F2 O11 Te4 (C2/c, #15) by r2SCAN => volume of the unit cell 816.0 Å³, number of atoms in the cell 68
Ge1 Hf2 Sn2 Zr4 (Amm2, #38) by r2SCAN => unit-cell volume (Z = 2) 390.8 Å³
Se1 Zr2 (P-3m1, #164) by PBEsol => unit cell volume (Z = 1) 63.75 Å³
Cs2Ba25Ti2O28 (P4mm) by r2SCAN+rVV10 => cell volume V (Z = 1) 1358 Å³, volume per atom 23.83 Å³
Ba4 Co1 Fe1 O6 (C2/m, #12) by r2SCAN => cell volume 409.5 Å³, number of formula units Z 2
Ba1 Gd2 Ni1 O5 (Immm, #71) by r2SCAN+U => unit cell volume 253.8 Å³, number of atoms in the cell 18
Bi1 Cr2 Cu1 O6 (P1, #1) by r2SCAN => unit cell volume (10 atoms) 107.4 Å³, volume per atom 10.74 Å³
O5 Pb1 Sr4 (I4/mmm, #139) by SevenNet-l3i5 (machine-learned potential) => volume of the unit cell (Z = 2) 355.1 Å³
ordered Zr0.5Ti0.5Si (Pmn21, #31) by SevenNet-0 (machine-learned potential) => volume of the conventional unit cell (8 atoms) 131.0 Å³
As4 Co4 Se1 Te3 (R3, #146) by PBEsol => unit cell volume (hexagonal axes) 605.6 Å³, number of atoms in the cell 36, volume per atom 16.82 Å³
W2Re2SSe7 (P3m1) by rev-vdW-DF2 => unit cell volume 240.3 Å³, number of formula units Z 1
Al5 As2 P1 Sb2 (Imm2, #44) by PBEsol => cell volume 492.8 Å³, number of formula units Z 2, volume per atom 24.64 Å³
Cd4 O8 Si1 Sn1 (F-43m, #216) by PET-OMAD-S (machine-learned potential) => conventional cell volume (56 atoms) 716.5 Å³
Be2 Cu1 Ni2 Si1 (P-3m1, #164) by r2SCAN => unit cell volume 58.62 Å³, number of atoms in the cell 6
Ir1 Se3 Y4 (Cmmm, #65) by r2SCAN+rVV10 => volume of the conventional unit cell (Z = 2) 388.3 Å³
fluorite-type LaH2 by rVV10 => volume of the unit cell (12 atoms) 184.0 Å³, volume per atom 15.33 Å³
Pb1 Si2 Sn1 Te6 (P312, #149) by r2SCAN+rVV10 => volume of the unit cell 327.3 Å³, number of atoms in the cell 10, volume per atom 32.73 Å³
O2 Si1 (C2221, #20) by MACE-MPA-0 (machine-learned potential) => unit cell volume 379.2 Å³, number of atoms in the cell 24
In4SSe (C2/m) by PBEsol => unit cell volume 304.5 Å³, number of atoms in the cell 12
B5PAs3Sb (R3m) by MACE-MPA-0 (machine-learned potential) => conventional cell volume (hexagonal axes, Z = 3) 429.9 Å³
Cd1 Te1 by PBEsol => cell volume 273.7 Å³, number of formula units Z 4, volume per atom 34.22 Å³
(C2H6OS)(CHBr3) (Cc, #9) by r2SCAN+rVV10 => volume of the unit cell (60 atoms) 855.0 Å³
Sr4FePtO8 (Cmmm) by HSE06 => conventional cell volume 378.3 Å³, number of formula units Z 2
C1 Si1 Sn1 Ta1 (P3m1, #156) by PBEsol => volume of the unit cell (12 atoms) 197.8 Å³, volume per atom 16.48 Å³
ScB3P4 (Amm2) by rVV10 => volume of the conventional unit cell 561.6 Å³, number of formula units Z 4, volume per atom 17.55 Å³
Zr3FeRh2 (P4/mmm) by PBEsol => unit cell volume 99.88 Å³, number of atoms in the cell 6
Ba3CaPdO6 (R-3c) by r2SCAN => unit-cell volume (hexagonal axes) 1064 Å³, number of formula units Z 6
Cs2 F6 Mo1 (P-3m1, #164) by r2SCAN+U => unit cell volume 171.4 Å³, number of formula units Z 1, volume per atom 19.04 Å³
Ge3 Zr1 (Cmcm, #63) by PET-MAD-S 1.6 (machine-learned potential) => volume of the conventional unit cell (Z = 4) 294.1 Å³
HoPt2Si2 (P4/nmm) by r2SCAN => conventional cell volume 169.9 Å³, number of formula units Z 2
CsRb3Pt2Sb4 (Amm2) by PBEsol => volume of the conventional unit cell 704.4 Å³, number of atoms in the cell 20, volume per atom 35.22 Å³
HfZr2Ni4Ge2Si2 (Immm) by PBEsol => cell volume V (Z = 2) 312.7 Å³, volume per atom 14.22 Å³